When Ba3SeS2 in Immm is calculated with r2SCAN and r2SCAN+rVV10, the ε_s is 13. When KF in Pm-3m, no. 221 is calculated with r2SCAN, the ε_s is 8. In the lab, KF (NaCl type, Fm-3m) shows a static permittivity of 5.5 (infrared reflectivity oscillator fit). We ran r2SCAN and r2SCAN+rVV10 on VCuK2Se4 in Fddd, no. 70 and found that its ε_s is 9. We ran r2SCAN on Cd2ZnMgSe4 in Cm, no. 8 and found that its ε_s is 9.